Task: estimate the GGA-PBEsol result for intermetallic HgFe in P4/mmm (fixed PtFe cell) (remark: doubtful).
Answer: orbital magnetic moment of the most magnetic element 0.023 μ_B